At the r2SCAN level, Ag2Zn (I4/mmm) shows an average interband ε₂ between 800 and 2500 nm of 13.
At the HSE06 level, Heusler InTiCu$_2$ shows a maximum on-site magnetic moment of 0.13 μB and a magnetisation μ$_{0M}$ of 0.03 T.
At the r2SCAN+rVV10 level, P63/mmc MoSe2(0001) on Pca21 Bi2MoO6(100) shows a work of separation of 0.35 J/m^2, a shortest interfacial contact distance of 2.98 Å and an interfacial dipole of -0.37 eV.
According to r2SCAN+rVV10, tetragonal lanthanum bismuth antimonide La$_4$BiSb$_2$ (I$\bar{4}$2d) (remark: metallic, and in good metals electrons carry most of the heat) has a K/μ of 1.70, a longitudinal wave speed c$_L$ of 3.45 km s⁻¹, a transverse sound velocity of 1.98 km s⁻¹, a Debye velocity of 2.20 km s⁻¹, a Debye temperature θ$_D$ of 204 K and a minimum lattice thermal conductivity κ$_{min}$ of 0.40 W m-1 K-1.
According to r2SCAN+U, tetragonal barium yttrium iron oxide Ba$_2$YFe$_3$O$_8$ (P4/mmm) has a mean atomic volume of 13.0 Å3/atom.
According to r2SCAN+rVV10 with HSE06 band edges, N on Te's site in SrCa2Te3 (Immm) (site 4j at 0.5 0 0.17) has an acceptor ionization energy (0/-) of 0.54 eV and a transition level ε(0/-) measured down from the CBM of 1.78 eV.
According to r2SCAN+U, triclinic lithium iron tungsten oxide Li$_2$FeW$_2$O$_8$ (P$\bar{1}$) has a tungsten electric field gradient (V$_{zz}$) of 23.7 ×10²¹ V/m² and a (V$_{xx}$ − V$_{yy}$)/V$_{zz}$ at the W site of 0.52.
According to r2SCAN, tetragonal calcium rhodium copper nitride Ca$_2$RhCuN (P4/mmm) has a calcium electric field gradient (V$_{zz}$) of -4.81 ×10²¹ V/m², a (V$_{xx}$ − V$_{yy}$)/V$_{zz}$ at the Ca site of 0.48, a modulus of the calcium nuclear quadrupole coupling e²Qq/h of 4.74 MHz, a highest NQR transition frequency for Ca of 0.993 MHz, a rhodium electric field gradient (V$_{zz}$) of -15.3 ×10²¹ V/m² and a (V$_{xx}$ − V$_{yy}$)/V$_{zz}$ at the Rh site of 0.00.